DFT results

[r2SCAN+rVV10 with HSE06 band edges] orthorhombic InGaN2 (010) [wurtzite (10-10)] covered by trigonal calcium metaantimonate (10-12): valence band lineup (CaSb2O6 measured from InGaN2) = -2.56 eV, conduction band lineup (CaSb2O6 measured from InGaN2) = 0.652 eV
[r2SCAN+rVV10 with HSE06 band edges] I4/mmm Na2HgO2(110) on Pnma GeS(100): valence band lineup (Na2HgO2 measured from GeS) = -1.87 eV, conduction band lineup (Na2HgO2 measured from GeS) = -0.773 eV
[r2SCAN+rVV10 with HSE06 band edges] defect chalcopyrite zinc indium selenide (100) covered by monoclinic lithium orthotantalate (001): valence band lineup (Li3TaO4 measured from ZnIn2Se4) = -0.619 eV, conduction band lineup (Li3TaO4 measured from ZnIn2Se4) = 3.72 eV
[r2SCAN+rVV10 with HSE06 band edges] orthorhombic Gd3NbO7 (010) covered by monoclinic Zn3Mo2O9 (001) (remark: 4f levels left out): valence band lineup (Zn3Mo2O9 measured from Gd3NbO7) = 0.58 eV, conduction band lineup (Zn3Mo2O9 measured from Gd3NbO7) = 0.73 eV